Calculated properties

Calculations on Pm-3m TaIr3(100) on P63/mmc GaSe(0001) with r²SCAN+rVV10 (remark: this method failed a lab check: work of separation) yield a work per unit area to separate the interface into two free surfaces of 1.21 J/m^2.